Calculated properties

With r²SCAN+rVV10, we obtain for the Al₃Li₂KAsP₃ (010) surface [Imm2, #44] a surface energy of 0.8 J/m².